DFT results

crystal	symmetry	method	result
AlAg₇	Fmmm	SevenNet-0 (machine-learned potential)	volume of the unit cell (32 atoms) 565.6 Å³
H2Zn4AsPO10	P1	DFT (PBE)	unit cell volume (Z = 1) 205.5 Å³
CaPd2Ga2	P4/nmm	r2SCAN meta-GGA	cell volume V (10 atoms) 186.6 Å³; volume per atom 18.66 Å³
Cd₆Yb	I23	r2SCAN meta-GGA	cell volume V (Z = 24) 3793 Å³; volume per atom 22.58 Å³
Zr₁₀In₇N₁₅	P3̄m1	DFT (PBEsol)	unit cell volume 482.2 Å³; number of formula units Z 1
Ga₂SrB₂N	I4/mmm	TM	unit cell volume 158.9 Å³; number of atoms in the cell 12
ScRuGe2	Fm-3m	r2SCAN+SOC	conventional cell volume 252.8 Å³; number of atoms in the cell 16
SnSi₉	Cm	GFN1-xTB (tight binding)	volume of the unit cell 456.6 Å³; number of formula units Z 2; volume per atom 22.83 Å³
AlFe₄Zr	F4̄3m	r2SCAN meta-GGA	volume of the unit cell 326.2 Å³; number of atoms in the cell 24
Ni₆Ca₂BP	R3̄m	r2SCAN meta-GGA	unit cell volume (hexagonal axes, Z = 3) 409.5 Å³; volume per atom 13.65 Å³
Ga₃Ge₃Mo₂Te₇	P312	r2SCAN+rVV10	unit cell volume (30 atoms) 836.7 Å³; volume per atom 27.89 Å³
Ga₈FeSi₇O₂₈	P1	r2SCAN meta-GGA	cell volume V 489.3 Å³; number of formula units Z 1
MnNi6Ga	P-6m2	MACE-MPA-0 (machine-learned potential)	unit-cell volume (8 atoms) 91.54 Å³
VGaO₄	C2/m	WC	conventional cell volume 274.9 Å³; number of atoms in the cell 24; volume per atom 11.46 Å³
In₃Pt₂Rh₂Sc	Cm	DFT (PBEsol)	volume of the conventional unit cell 266.3 Å³; number of formula units Z 2
Pd₃W	P6₃/mmc	r2SCAN meta-GGA	unit cell volume (8 atoms) 118.9 Å³